Formula	Space group	Method	Remark	Result
CuAsS2	Pnma	r2SCAN + SOC	The undoped crystal's own electrons and holes change the coefficient by 10 μV/K or more up to 10¹⁹ per cm³ at 600 K and up to 10²⁰ at 900 K, and the second set's often at heavier doping and lower temperature too. Those values, of which some even have their sign reversed, hang on the gap, and on giving electrons and holes the same relaxation time. r2SCAN usually makes a gap too narrow	undoped Seebeck coefficient (a, 300 K) 247 μV/K; undoped Seebeck coefficient (a, 600 K) 208 μV/K; undoped Seebeck coefficient (a, 900 K) 206 μV/K; undoped Seebeck coefficient (b, 300 K) -449 μV/K; undoped Seebeck coefficient (b, 600 K) -349 μV/K; undoped Seebeck coefficient (b, 900 K) -285 μV/K
Ag2GeTe3	Cc	r2SCAN + SOC	The undoped crystal's own electrons and holes change the coefficient by 10 μV/K or more up to 10¹⁹ per cm³ at 300 K, up to 10¹⁹ at 600 K and up to 10²⁰ at 900 K, and the second set's often at heavier doping and lower temperature too. Those values, of which some even have their sign reversed, hang on the gap, and on giving electrons and holes the same relaxation time. r2SCAN usually makes a gap too narrow. HSE06 gives these bands a gap of 0.27 eV	undoped Seebeck coefficient (third, 300 K) -109 μV/K; undoped Seebeck coefficient (third, 600 K) -42 μV/K; undoped Seebeck coefficient (third, 900 K) -10 μV/K
Pt4SeS3	P-4m2	HSE06 + SOC	-	undoped Seebeck coefficient (900 K) -213 μV/K
PtSiSb	Pbca	r2SCAN + SOC	The undoped crystal's own electrons and holes change the coefficient by 10 μV/K or more up to 10¹⁸ per cm³ at 300 K, up to 10¹⁹ at 600 K and up to 10²⁰ at 900 K, and the second set's often at heavier doping and lower temperature too. Those values hang on the gap, and on giving electrons and holes the same relaxation time. HSE06 gives these bands a gap of 0.40 eV	undoped Seebeck coefficient (300 K) 249 μV/K; undoped Seebeck coefficient (600 K) 163 μV/K; undoped Seebeck coefficient (900 K) 112 μV/K
Cu2SrSiSe4	I222	r2SCAN + SOC	The undoped crystal's own electrons and holes change the coefficient by 10 μV/K or more up to 10¹⁸ per cm³ at 900 K, and the second set's often at heavier doping and lower temperature too. Those values hang on the gap, and on giving electrons and holes the same relaxation time. r2SCAN usually makes a gap too narrow. HSE06 gives these bands a gap of 1.31 eV	undoped Seebeck coefficient (c, 300 K) -275 μV/K; undoped Seebeck coefficient (c, 600 K) -174 μV/K; undoped Seebeck coefficient (c, 900 K) -137 μV/K
Ag3Y3TeS8	R-3m	r2SCAN + SOC	-	undoped Seebeck coefficient (900 K) -130 μV/K
silver metasilicate (Ag2SiO3)	P212121	r2SCAN + SOC	The undoped crystal's own electrons and holes change the coefficient by 10 μV/K or more up to 10¹⁹ per cm³ at 900 K, and the second set's often at heavier doping and lower temperature too. Those values, of which some even have their sign reversed, hang on the gap, and on giving electrons and holes the same relaxation time. r2SCAN usually makes a gap too narrow. HSE06 gives these bands a gap of 2.00 eV	undoped Seebeck coefficient (a, 600 K) -585 μV/K; undoped Seebeck coefficient (a, 900 K) -468 μV/K; undoped Seebeck coefficient (b, 600 K) -700 μV/K; undoped Seebeck coefficient (b, 900 K) -502 μV/K; undoped Seebeck coefficient (c, 600 K) -781 μV/K; undoped Seebeck coefficient (c, 900 K) -564 μV/K
InScCu2O4	P-3m1	r2SCAN + SOC	The undoped crystal's own electrons and holes change the coefficient by 10 μV/K or more up to 10¹⁹ per cm³ at 900 K, and the second set's often at heavier doping and lower temperature too. Those values hang on the gap, and on giving electrons and holes the same relaxation time. r2SCAN usually makes a gap too narrow. HSE06 gives these bands a gap of 2.10 eV	undoped Seebeck coefficient (a, 600 K) -499 μV/K; undoped Seebeck coefficient (a, 900 K) -318 μV/K; undoped Seebeck coefficient (c, 600 K) -692 μV/K; undoped Seebeck coefficient (c, 900 K) -445 μV/K
Ta3YN6	P21/m	HSE06 + SOC	-	undoped Seebeck coefficient (600 K) -179 μV/K; undoped Seebeck coefficient (900 K) -195 μV/K
lisiguangite (PtCuBiS3)	-	r2SCAN + SOC	The undoped crystal's own electrons and holes change the coefficient by 10 μV/K or more up to 10¹⁹ per cm³ at 600 K and up to 10²⁰ at 900 K, and the second set's often at heavier doping and lower temperature too. Those values, of which some even have their sign reversed, hang on the gap, and on giving electrons and holes the same relaxation time. r2SCAN usually makes a gap too narrow	undoped Seebeck coefficient (a, 300 K) -256 μV/K
Bi2Ni4Ti3Sb2	I-42m	r2SCAN + SOC	The undoped crystal's own electrons and holes change the coefficient by 10 μV/K or more up to 10¹⁹ per cm³ at 600 K and up to 10²⁰ at 900 K, and the second set's often at heavier doping and lower temperature too. Those values, of which some even have their sign reversed, hang on the gap, and on giving electrons and holes the same relaxation time. HSE06 gives these bands a gap of 0.63 eV	undoped Seebeck coefficient (a, 300 K) 630 μV/K; undoped Seebeck coefficient (a, 600 K) 229 μV/K; undoped Seebeck coefficient (a, 900 K) 75 μV/K; undoped Seebeck coefficient (c, 300 K) -1094 μV/K; undoped Seebeck coefficient (c, 600 K) -576 μV/K; undoped Seebeck coefficient (c, 900 K) -344 μV/K
CdSiAsP	I212121	r2SCAN + SOC	-	undoped Seebeck coefficient (a, 900 K) -287 μV/K; undoped Seebeck coefficient (b, 900 K) -332 μV/K; undoped Seebeck coefficient (c, 900 K) -222 μV/K
BiZnBa2P	P21/m	r2SCAN + SOC	The undoped crystal's own electrons and holes change the coefficient by 10 μV/K or more up to 10¹⁸ per cm³ at 600 K and up to 10¹⁹ at 900 K, and the second set's often at heavier doping and lower temperature too. Those values hang on the gap, and on giving electrons and holes the same relaxation time. r2SCAN usually makes a gap too narrow. HSE06 gives these bands a gap of 0.64 eV	undoped Seebeck coefficient (third, 300 K) 46 μV/K; undoped Seebeck coefficient (third, 600 K) -76 μV/K; undoped Seebeck coefficient (third, 900 K) -125 μV/K